Calculated properties

Ca2 Ge1 Ni2 (Fdd2, No. 43) was studied in DFT (r2SCAN), where its R(450 nm) equals 43 %, its R(550 nm) equals 51 %, its R(633 nm) equals 53 % and its R(650 nm) equals 54 %.
Au2 Cu1 In1 (I-4m2, No. 119) was studied in DFT (r2SCAN), where its R(450 nm) equals 64 %, its R(550 nm) equals 70 %, its R(633 nm) equals 74 % and its R(650 nm) equals 75 %.
Ba1 Ca1 Ga1 (C2/m, No. 12) was studied in DFT (r2SCAN), where its R(450 nm) equals 48 %, its R(550 nm) equals 51 %, its R(633 nm) equals 56 % and its R(650 nm) equals 56 %.
Within DFT (r2SCAN), Al3 Gd3 Ge2 Os1 (P-62m, No. 189) is found to have a R(450 nm) of 50 %, a R(550 nm) of 45 %, a R(633 nm) of 48 % and a R(650 nm) of 48 %.
Fe1 Rh2 Ti3 (Cmmm, No. 65) was studied in DFT (r2SCAN), where its R(450 nm) equals 47 %, its R(550 nm) equals 52 %, its R(633 nm) equals 55 % and its R(650 nm) equals 55 %.
Within DFT (r2SCAN), Ba2 Bi1 In1 Pd6 (C2/m, No. 12) is found to have a R(450 nm) of 53 %, a R(550 nm) of 54 %, a R(633 nm) of 52 % and a R(650 nm) of 51 %.
P2 Pa1 Pu1 (R-3m, No. 166) was studied in DFT (r2SCAN), where its R(450 nm) equals 38 %, its R(550 nm) equals 34 %, its R(633 nm) equals 43 % and its R(650 nm) equals 44 %.
Within DFT (r2SCAN), Dy1 Ni1 Sn1 (Pnma, No. 62) is found to have a R(450 nm) of 43 %, a R(550 nm) of 42 %, a R(633 nm) of 48 % and a R(650 nm) of 49 %.